First-principles data

## cubic Cs₃CrF₆ [Fm3̄m, No. 225]
HSE06 hybrid DFT results
unit cell volume (Z = 4): 852.8 Å³

## rhombohedral Zn₃Al₂O₆ [R3m, No. 160]
r²SCAN+rVV10 results
cell volume V (hexagonal axes): 342.2 Å³
number of atoms in the cell: 33
volume per atom: 10.37 Å³

## rhombohedral Na₂Ta₂V₂O₁₁ [R3̄m, No. 166]
r²SCAN+U results
unit cell volume (hexagonal axes, 51 atoms): 698.2 Å³
volume per atom: 13.69 Å³

## Li2AgLuCl6 [C2]
r2SCAN meta-GGA results
unit cell volume (20 atoms): 454.4 Å³

## rhombohedral Ca₃Au₄ [R3̄, No. 148]
r2SCAN meta-GGA results
unit cell volume (hexagonal axes, Z = 6): 974.0 Å³

## rhombohedral Pt₆Be₂Al₇ [R3̄, No. 148]
r2SCAN meta-GGA results
cell volume V (hexagonal axes): 680.9 Å³
number of formula units Z: 3

## monoclinic SOF₂ [P2₁/c, No. 14]
HSE06+D3 results
conventional cell volume (16 atoms): 271.7 Å³
volume per atom: 16.98 Å³

## cubic Cs₂PbNiF₆ [Fm3̄m, No. 225]
r²SCAN+U results
conventional cell volume: 718.0 Å³
number of atoms in the cell: 40
volume per atom: 17.95 Å³

## tetragonal Y₂Os [I4/mcm, No. 140]
GGA-PBE results
cell volume (12 atoms): 294.7 Å³

## C5H7I2N5 [Pnma]
SevenNet-0+D3(BJ) (machine-learned potential) results
remark: doubtful: it relaxed to a cell whose proportions differ from the given one's by over 8%
cell volume V (Z = 4): 999.2 Å³

## tetragonal Ca₂Na₂SeTeF₂ [P4mm, No. 99]
SevenNet-0 (machine-learned potential) results
cell volume V: 172.7 Å³
number of atoms in the cell: 8

## cubic NaBa₄Ta₃O₁₂ [Im3̄m, No. 229]
r²SCAN+rVV10 results
unit cell volume: 562.1 Å³
number of atoms in the cell: 40

## monoclinic HfZrW₂N₄O₄ [Cm, No. 8]
GGA-PBEsol results
unit cell volume: 330.2 Å³
number of formula units Z: 2

## monoclinic PbHfWO₆ [Pc, No. 7]
HSE06 hybrid DFT results
unit cell volume (Z = 2): 241.0 Å³

## tetragonal Li₂ZnNb₂O₇ [I4/mmm, No. 139]
GGA-PBE results
unit-cell volume: 283.2 Å³
number of atoms in the cell: 24

## orthorhombic MgZnLa₂In₂ [Immm, No. 71]
SOGGA results
volume of the unit cell: 314.5 Å³
number of atoms in the cell: 12
volume per atom: 26.21 Å³